Computed values

Q: What does r2SCAN give for RbBrO$_{4}$ in Pnma?
A: The calculated band gap is 4.3 eV.

Task: estimate the r2SCAN+rVV10 result for La2SnSi2 in P4/mbm.
Answer: bulk modulus 68 GPa

Q: What does r2SCAN give for BaRuV2O8 in C2/m?
A: The shear modulus is 29.9 GPa, the Young's modulus is 76.0 GPa, the Poisson ratio is 0.27, the density is 4.23 g/cm³, the hydrostatic bulk modulus is 45.8 GPa and the universal anisotropy index is 1.2.

Task: estimate the r2SCAN and r2SCAN+rVV10 result for MgSe in R3m (remark: signs depend on the cell's orientation).
Answer: Pockels coefficient (r33) 0.61 pm/V, Pockels coefficient (r13) -0.06 pm/V, Pockels coefficient (r22) -0.03 pm/V and Pockels coefficient (r51) -0.01 pm/V

Task: estimate the HSE06 result for a neutral Cu$_\text{i}$ center in MnAt$_{2}$ in C2/m (supercell size: 36 atoms).
Answer: calculated widest gap near the Fermi level 1.961 eV, net spin moment of the cell 1 μB and largest spin moment on one atom 4.563 μB

Q: What does r2SCAN shifted to the HSE06 gap give for Nd$_{4}$N$_{2}$S$_{3}$ in C2/m?
A: The refractive index at 589 nm (at 54° from c) is 2.61, the refractive index at 589 nm (at 15° from a) is 2.63 and the refractive index at 589 nm (along b) is 2.64.

Task: estimate the HSE06+SOC result for conduction electrons in SnBe$_{2}$GeAs$_{4}$ in I$\bar{4}$.
Answer: highest power factor over relaxation time (300 K) 10 ×10¹⁰ W/(m K² s), highest power factor over relaxation time (600 K) 41 ×10¹⁰ W/(m K² s) and highest power factor over relaxation time (900 K) 85 ×10¹⁰ W/(m K² s)

Q: What does r2SCAN give for Li2CuF5 in C2/c?
A: The field gradient Vzz (Li) is 0.052 ×10²¹ V/m², the field gradient's asymmetry (Li) is 0.53, the quadrupole coupling size (Li) is 0.050 MHz, the highest NQR line (Li) is 0.026 MHz, the field gradient Vzz (Cu) is 6.62 ×10²¹ V/m² and the field gradient's asymmetry (Cu) is 0.35.